Calculated properties

Formula & Space group & Method & Result \\
\hline
MgCdCu$_3$Si & P6$_3$mc & DFT-r2SCAN & conventional cell volume 170.7 Å³; number of atoms in the cell 12 \\
RuRhAl$_2$ & Fm-3m & DFT-PBEsol & unit cell volume 209.6 Å³; number of atoms in the cell 16 \\
W$_3$Rh$_5$ & Amm2 & HISS+SOC & cell volume V 224.6 Å³; number of atoms in the cell 16 \\
YGaO$_3$ & R32 & DFT (LDA) & unit-cell volume (hexagonal axes) 350.4 Å³; number of formula units Z 6 \\
Sr$_4$Se$_3$S & R-3m & r2SCAN+rVV10 & unit cell volume (hexagonal axes) 709.7 Å³; number of atoms in the cell 24; volume per atom 29.57 Å³ \\
Sr$_2$ZrTiO$_6$ & I4/m & DFT-PBEsol & cell volume V (20 atoms) 254.2 Å³; volume per atom 12.71 Å³ \\
Co$_2$PtAl$_3$ & P4/mmm & vdW-DF3-opt2 & volume of the conventional unit cell 74.93 Å³; number of atoms in the cell 6 \\
CoSi & P4/mmm & DFT-PBEsol & volume of the unit cell (2 atoms) 21.04 Å³ \\
La2AgAuIn4 & Amm2 & r2SCAN+rVV10+SOC & cell volume (16 atoms) 390.1 Å³ \\
Nb$_2$MnB$_6$ & P6/mmm & DFT-r2SCAN & volume of the conventional unit cell 79.02 Å³; number of atoms in the cell 9 \\
La$_2$MgTiO$_6$ & P2$_1$/m & DFT-r2SCAN & unit-cell volume (Z = 2) 245.6 Å³; volume per atom 12.28 Å³ \\
Fe9Co7 & Pm-3m & MEAM (force field) & cell volume V (Z = 1) 186.6 Å³; volume per atom 11.66 Å³ \\